DFT results

hexagonal Ce5AgSn3 [P63/mcm], (0001) facet, terminated by half a plane of Ce2Ag, with Ce3Sn3 beneath / r²SCAN / mean in-plane tensile surface stress: 0.5 N/m
trigonal Sn7Ge9 [P3m1] / PET-OMAD-S (machine-learned potential) / G_VRH: 23.53 GPa / VRH Young's modulus: 60.95 GPa / elastic constant C11: 81.26 GPa / elastic constant C12: 35.25 GPa / elastic constant C13: 28.91 GPa / elastic constant C33: 97.82 GPa
MgZnTe2 [Pmn21], electrons / r2SCAN + spin-orbit coupling / 900 K Seebeck coefficient when doped to 1e+18 carriers per cubic centimeter: -455 uV/K / 900 K Seebeck coefficient when doped to 1e+19 carriers per cubic centimeter: -272 uV/K / 900 K Seebeck coefficient when doped to 1e+20 carriers per cubic centimeter: -171 uV/K
trigonal CrPaAsO6 [P-31c] / r2SCAN+U / chromium 3d occupation number per atom: 4.1 / centroid of the occupied Cr 3d PDOS (E_F = 0): -3.32 eV / protactinium 6d occupation number per atom: 1.5 / centroid of the occupied Pa 6d PDOS (E_F = 0): -5.08 eV / protactinium 5f occupation number per atom: 1.5 / centroid of the occupied Pa 5f PDOS (E_F = 0): -3.38 eV
orthorhombic YZrPd2 [Amm2] / r²SCAN / heat of formation: -0.76 eV per atom
cubic Hf3GeO8 [P-43m], Cr(Hf) defect / r2SCAN with HSE06 band edges / ε(-2/-4) − E_v: 5.59 eV
orthorhombic In5As3Se3 [Pmm2] / r2SCAN and r2SCAN+rVV10 / ω_LO,max: 248 cm-1
Ba5Se4Te [I4/m], on the lattice of Sr5Se4Te / v2-sregTM / calculated E_g (direct): 1.626 eV